DFT results

When Ni8As2P (C2/m) is calculated with HISS, the volume of the conventional unit cell is 243.5 Å³ and the number of formula units Z is 2. When Sr3Sc2O5Te (P4/mmm) is calculated with r2SCAN+D3(BJ)-ATM, the volume of the conventional unit cell is 188.5 Å³ and the number of atoms in the cell is 11. We ran PET-OMat-S (machine-learned potential) on Ba2Au5Sb3 (P-4m2) and found that its volume of the conventional unit cell (Z = 1) is 282.1 Å³. We ran r2SCAN on ZnTe (P63mc) and found that its volume of the conventional unit cell is 228.3 Å³ and its number of atoms in the cell is 8. When Ca3Sc4O8 (R-3m) is calculated with r2SCAN, the volume of the conventional unit cell (hexagonal axes, 45 atoms) is 567.9 Å³. We ran SevenNet-l3i5 (machine-learned potential) on PbMg7S6Se2 (P3m1) and found that its volume of the conventional unit cell is 407.1 Å³ and its number of atoms in the cell is 16. We ran rev-vdW-DF2 on W3MnSe8 (R-3m) and found that its volume of the conventional unit cell (hexagonal axes) is 737.7 Å³ and its number of atoms in the cell is 36. We ran HSE06 on MgHgSe2 (P4/mmm) and found that its volume of the conventional unit cell is 88.95 Å³ and its number of formula units Z is 1.